DFT results

tetragonal BiMgO2F (P4mm, No. 99), T = 300 K; r2SCAN+rVV10; median vg (heat carriers, highest-κ direction) 2.2 km s⁻¹; median τ of heat-carrying phonons along the κ_max direction 24 ps
Na2Ca2(CO3)3 (Amm2), at 300 K; DFT-r2SCAN; thermal-conductivity-weighted median phonon group velocity 3.3 km s⁻¹
InSe3 (P1), at 600 K; r2SCAN+rVV10; median vg (heat carriers, highest-κ direction) 1.2 km s⁻¹; median τ of heat-carrying phonons along the κ_max direction 6.1 ps
MgMnSiO4 (Pnma), at 600 K; r2SCAN+U; median speed of heat-carrying phonons along the lowest-κ direction 2.4 km s⁻¹; median τph (heat carriers, lowest-κ direction) 3.5 ps
monoclinic AsSBr (P2_1/c, No. 14), T = 300 K; r2SCAN+rVV10; median speed of heat-carrying phonons along the lowest-κ direction 0.87 km s⁻¹; median τph (heat carriers, lowest-κ direction) 8.5 ps
orthorhombic SbSBr (antimony sulfide bromide) (Pnma, No. 62), T = 300 K; r2SCAN+rVV10; median speed of heat-carrying phonons along the lowest-κ direction 1.0 km s⁻¹; median τph (heat carriers, lowest-κ direction) 10 ps
Ba2Cu2ZrSe5 (C2/m), at 300 K; r2SCAN+rVV10; median vg (heat carriers, highest-κ direction) 1.6 km s⁻¹; median τ of heat-carrying phonons along the κ_max direction 5.2 ps
monoclinic FeRh2Se4 (C2/m, No. 12), T = 600 K; DFT-r2SCAN; median vg (heat carriers, highest-κ direction) 1.9 km s⁻¹; median τ of heat-carrying phonons along the κ_max direction 2.1 ps